{"compound": "Nb2PtAl3", "space_group": "Cmmm", "method": "r2SCAN meta-GGA", "lowest zone-center optical phonon frequency (negative if imaginary) [1/cm]": 72.97}
{"compound": "Ti", "space_group": "P6/mmm", "method": "DFT-LDA", "lowest zone-center optical phonon frequency (negative if imaginary) [1/cm]": 131.7}
{"compound": "Sr2H3Br", "space_group": "P-3m1", "system": "on the lattice of Ba2H3Br", "method": "PET-OMat-S (machine-learned potential)", "lowest zone-center optical phonon frequency (negative if imaginary) [1/cm]": 34.52}
{"compound": "ScTa3Zr2", "space_group": "P-62m", "method": "DFT (PBEsol)", "lowest zone-center optical phonon frequency (negative if imaginary) [1/cm]": -46.86}
{"compound": "TaPd2", "space_group": "Immm", "system": "-1.5% uniaxial strain along [001]", "method": "HSE06 hybrid DFT", "lowest zone-center optical phonon frequency (negative if imaginary) [1/cm]": 121.3}
{"compound": "Ba3SiO5", "space_group": "I4/mcm", "method": "r²SCAN+D3(BJ)", "lowest zone-center optical phonon frequency (negative if imaginary) [1/cm]": 47.21, "mean electronic dielectric constant ε∞": 3.570, "polarization-averaged long-wavelength refractive index": 1.889, "ne − no": -0.013}
{"compound": "HfS", "space_group": "I41md", "system": "on the lattice of TiS", "method": "BLYP", "lowest zone-center optical phonon frequency (negative if imaginary) [1/cm]": 134.6}
{"compound": "InGa2AlN2P2", "space_group": "Pm", "method": "PET-MAD-S 1.6 (machine-learned potential)", "lowest zone-center optical phonon frequency (negative if imaginary) [1/cm]": 82.56}
{"compound": "Zr2CuGe", "space_group": "P4/mmm", "method": "N12", "lowest zone-center optical phonon frequency (negative if imaginary) [1/cm]": 71.37}
{"compound": "Ti2Co", "space_group": "I4/mmm", "method": "HISS", "lowest zone-center optical phonon frequency (negative if imaginary) [1/cm]": 238.1}
{"compound": "PtInSi", "space_group": "F-43m", "method": "SG4", "lowest zone-center optical phonon frequency (negative if imaginary) [1/cm]": 168.8}
{"compound": "ordered Ca2SnTe0.5Se2.5", "space_group": "C2/m", "method": "DFT (PBEsol)", "lowest zone-center optical phonon frequency (negative if imaginary) [1/cm]": 55.60}
{"compound": "CsIn4Br5", "space_group": "I4/m", "system": "on the lattice of CsIn4I5", "method": "r2SCAN meta-GGA", "lowest zone-center optical phonon frequency (negative if imaginary) [1/cm]": -39.50, "mean electronic dielectric constant ε∞": 3.620, "polarization-averaged long-wavelength refractive index": 1.903}
{"compound": "In4Al3P6Sb", "space_group": "Cm", "system": "+1.5% shear strain between [001] and [010]", "method": "PET-OMAD-S (machine-learned potential)", "lowest zone-center optical phonon frequency (negative if imaginary) [1/cm]": 49.21}
{"compound": "SrPtGa3", "space_group": "I4mm", "method": "DFT (PBEsol)", "lowest zone-center optical phonon frequency (negative if imaginary) [1/cm]": 71.91, "basal-plane resistivity due to electron-phonon scattering at 300 K [uOhm cm]": 17.10, "300 K lattice-scattering resistivity along c [uOhm cm]": 24.09, "electron-phonon coupling constant λ": 0.523, "electronic mean free path at T = 300 K [nm]": 7.191}
{"compound": "AgCuIn2Te4", "space_group": "I-4", "method": "HSE06 hybrid DFT", "lowest zone-center optical phonon frequency (negative if imaginary) [1/cm]": 41.53}
{"compound": "GeSi10C", "space_group": "P3m1", "system": "-0.75% biaxial strain in the (11-20) plane", "method": "r2SCAN meta-GGA", "lowest zone-center optical phonon frequency (negative if imaginary) [1/cm]": 69.56}
{"compound": "Ba2WO5", "space_group": "Pnma", "method": "DFT (PBEsol)", "lowest zone-center optical phonon frequency (negative if imaginary) [1/cm]": 42.18, "mean electronic dielectric constant ε∞": 4.646, "polarization-averaged long-wavelength refractive index": 2.155}
{"compound": "Zn4SSe2Te", "space_group": "Pmm2", "method": "WC", "lowest zone-center optical phonon frequency (negative if imaginary) [1/cm]": 43.79}
{"compound": "MgAuCuGa", "space_group": "F-43m", "method": "DFT (PBEsol)", "lowest zone-center optical phonon frequency (negative if imaginary) [1/cm]": 84.48}
{"compound": "K3H2F", "space_group": "Immm", "system": "at 3 GPa", "method": "SG4", "lowest zone-center optical phonon frequency (negative if imaginary) [1/cm]": 106.6, "mean electronic dielectric constant ε∞": 2.587, "polarization-averaged long-wavelength refractive index": 1.608}
{"compound": "K2Mg3SiP4", "space_group": "C222", "method": "r2SCAN meta-GGA", "lowest zone-center optical phonon frequency (negative if imaginary) [1/cm]": 60.85, "directionally averaged lattice thermal conductivity κL at 300 K [W/m-K]": 2.055, "mean phonon thermal conductivity κph at 300 K, excluding phonon-isotope scattering [W/m-K]": 2.085}
{"compound": "RuCuGaAl", "space_group": "F-43m", "method": "HSE06 hybrid DFT", "lowest zone-center optical phonon frequency (negative if imaginary) [1/cm]": 138.9}
{"compound": "Rb2PdOSe", "space_group": "Imm2", "method": "r²SCAN+D3(BJ)-ATM", "lowest zone-center optical phonon frequency (negative if imaginary) [1/cm]": 52.84, "polarization-averaged long-wavelength refractive index": 2.235}